Calculated properties

r2SCAN+U and HSE06 gives NiS3O9 in Cc (remark: signs depend on the cell's orientation) a piezo coefficient d31 of 3.7 pC/N, a piezo coefficient d32 of -5.6 pC/N, a piezo coefficient d33 of 0.6 pC/N and a piezo coefficient d35 of -5.1 pC/N.

r2SCAN predicts that AgCNH2S2 in I-42d, No. 122 (remark: signs depend on the cell's orientation) has a piezo coefficient d14 of -5.8 pC/N and a piezo coefficient d36 of -0.8 pC/N.

r2SCAN gives Zn2CdS3 in Cc, No. 9 (remark: signs depend on the cell's orientation) a piezo coefficient d31 of -1.5 pC/N, a piezo coefficient d32 of -1.4 pC/N, a piezo coefficient d33 of 3.1 pC/N and a piezo coefficient d35 of 0.4 pC/N.

r2SCAN+rVV10 and r2SCAN predicts that NbSeO5 in P1 (remark: signs depend on the cell's orientation) has a piezo coefficient d11 of 1.7 pC/N, a piezo coefficient d12 of 0.6 pC/N, a piezo coefficient d13 of -2.0 pC/N, a piezo coefficient d14 of -1.1 pC/N, a piezo coefficient d15 of 1.5 pC/N and a piezo coefficient d16 of 35.4 pC/N.